Simulation summary

compound, space group, theory, main component V_zz of the EFG tensor at Tl [×10²¹ V/m²], EFG asymmetry (Tl), main component V_zz of the EFG tensor at Ti [×10²¹ V/m²], EFG asymmetry (Ti), magnitude of e²qQ/h at the Ti site [MHz], highest ν_NQR(Ti) [MHz]
monoclinic TlTi2Br6, "C2/m, No. 12", r²SCAN+U+rVV10, -8.60, 0.28, 5.01, 0.66, 29.9, 6.11